In2Al6As6BiSb (Cm)
functional: PET-MAD-S 1.6 (machine-learned potential)
cell volume (32 atoms): 837.8 Å³

Mn6O5F7 (C2, #5)
functional: r²SCAN+U
cell volume (Z = 2): 406.8 Å³

rhombohedral Sb2Te3 (R-3m, #166)
functional: BEEF-vdW
cell volume (hexagonal axes, Z = 3): 540.8 Å³

Mg3Pt2Ga4 (C2/m, #12)
functional: r2SCAN
cell volume: 301.1 Å³
number of atoms in the cell: 18
volume per atom: 16.73 Å³

Co3NiSn2 (P-3, #147)
functional: r2SCAN
cell volume (Z = 5): 465.3 Å³
volume per atom: 15.51 Å³

ZrNF (P21/c, #14)
functional: HSE06+D3
cell volume: 147.6 Å³
number of formula units Z: 4
volume per atom: 12.30 Å³

ZrCrCo (Amm2, #38)
functional: r2SCAN
cell volume (24 atoms): 358.8 Å³

La4Sn3 (I-43d, #220)
functional: r²SCAN+rVV10
cell volume (Z = 4): 942.2 Å³